DFT results

Task: estimate the MS-PBEl result for Mg2Co3As in R-3m.
Answer: mean atomic volume 13.5 Å3/atom

Q: What does DFT-LDA give for AuAlSeS in Pma2?
A: The mean atomic volume is 22.3 Å3/atom.

Task: estimate the r²SCAN+rVV10 result for Ge₂Sn₃ZnO₆ in P4mm (pressurized to 2 GPa).
Answer: mean atomic volume 14.9 Å3/atom

Q: What does rev-vdW-DF2 give for ZrTi₂Ru in P4/mmm?
A: The mean atomic volume is 16.9 Å3/atom.

Q: What does optPBE-vdW give for CdGaSbS in R3m?
A: The mean atomic volume is 28.4 Å3/atom.

Q: What does HSE give for Y₂B in R-3m?
A: The mean atomic volume is 27.5 Å3/atom.

Q: What does HSE give for Ru₃Ga in Fm-3m?
A: The mean atomic volume is 13.9 Å3/atom.

Task: estimate the GGA-PBEsol result for Pu₄SO₃F₄ in I-42m.
Answer: mean atomic volume 15.7 Å3/atom

Task: estimate the CHGNet 0.3.0 (machine-learned potential) result for Ni₅Al₃ in Cmmm (+1% (010) biaxial strain) (remark: doubtful: it relaxed to a cell whose proportions differ from the given one's by over 8%).
Answer: mean atomic volume 11.7 Å3/atom

Task: estimate the GGA-PBEsol result for Sc4Sb2BiP in P-3m1.
Answer: mean atomic volume 23.3 Å3/atom

Task: estimate the GGA-PBEsol result for Al₃Y₂GaN₆ in P-6m2.
Answer: mean atomic volume 12.7 Å3/atom

Task: estimate the r²SCAN+U result for Bi2FePd3O8 in P-1.
Answer: mean atomic volume 12.6 Å3/atom

Q: What does r²SCAN give for TiCrB₄ in P6/mmm (without spin polarization)?
A: The mean atomic volume is 7.9 Å3/atom.

Task: estimate the GGA-PBEsol result for Y₂ScInN₄ in C2/m.
Answer: mean atomic volume 13.1 Å3/atom

Task: estimate the GGA-PBEsol result for YS₂ in C2/m.
Answer: mean atomic volume 22.1 Å3/atom

Q: What does r²SCAN give for Zr4RhPd in Cmmm?
A: The mean atomic volume is 19.6 Å3/atom.